Simulation summary

1. BaSr3Hf4O12 (Amm2, orthorhombic): PBEsol volume of the unit cell (40 atoms) 549.4 Å³
2. Au5Sn2Sb2 (C2/m, monoclinic): r²SCAN volume of the unit cell 433.0 Å³, number of formula units Z 2
3. Sc5Si2Bi2 (Cmce, orthorhombic): r²SCAN cell volume V 802.4 Å³, number of formula units Z 4
4. Zr3Al2 (P42/mnm): r²SCAN volume of the conventional unit cell 409.4 Å³, number of atoms in the cell 20
5. Mo2AsP (Imm2, orthorhombic): HISS unit-cell volume 118.3 Å³, number of formula units Z 2
6. InGaAl2P4 (Pm): r²SCAN unit-cell volume 345.8 Å³, number of formula units Z 2
7. NiAs-type PdSb: vdW-DF-C09 cell volume 82.75 Å³, number of atoms in the cell 4
8. LaNiIn4 (Cmcm): r²SCAN unit cell volume (24 atoms) 551.8 Å³, volume per atom 22.99 Å³
9. ZnHfO3 (R3c): PBEsol volume of the unit cell (hexagonal axes) 344.5 Å³, number of formula units Z 6
10. zinc-blende AlAs: optB88-vdW unit cell volume 188.2 Å³, number of formula units Z 4
11. Y2Au2Zn2Hg (C2/m, monoclinic): r²SCAN unit cell volume (Z = 2) 286.2 Å³
12. Sr2AlSbO5 (I4/mmm, tetragonal): r²SCAN cell volume 565.9 Å³, number of atoms in the cell 36
13. Ge9Si (R3m, rhombohedral): PBE+D3 unit cell volume (hexagonal axes, 30 atoms) 703.4 Å³
14. WMo2S2Se4 (Cm, monoclinic): r²SCAN+D3(BJ) unit cell volume (18 atoms) 353.6 Å³, volume per atom 19.64 Å³
15. ZrTaW2Si8 (C222, orthorhombic): PET-MAD-S 1.6 (machine-learned potential) unit cell volume (Z = 2) 341.2 Å³
16. rock-salt GaN (Fm-3m, cubic): PBEsol unit cell volume 76.59 Å³, number of formula units Z 4, volume per atom 9.573 Å³
17. Sn5S3Te2 (Immm): r²SCAN+rVV10 cell volume V (20 atoms) 542.8 Å³, volume per atom 27.14 Å³
18. 1T-SnS2: r²SCAN+D3(BJ) unit-cell volume 68.80 Å³, number of atoms in the cell 3, volume per atom 22.93 Å³
19. β-Na2S2: HSE06 unit cell volume 179.0 Å³, number of atoms in the cell 8, volume per atom 22.37 Å³
20. InGaNSb (P3m1): MACE-MPA-0 (machine-learned potential) cell volume (8 atoms) 167.3 Å³
21. Ra2PI (R-3m, rhombohedral): r²SCAN+rVV10 volume of the conventional unit cell (hexagonal axes, Z = 3) 522.5 Å³, volume per atom 43.54 Å³
22. L10 CoNi: SevenNet-0 (machine-learned potential) unit cell volume (2 atoms) 21.63 Å³, volume per atom 10.81 Å³
23. MoVN2 (P-6m2, hexagonal): PBE unit cell volume (4 atoms) 37.89 Å³
24. Hg3SeTe2 (C222, orthorhombic): r²SCAN volume of the unit cell 360.1 Å³, number of atoms in the cell 12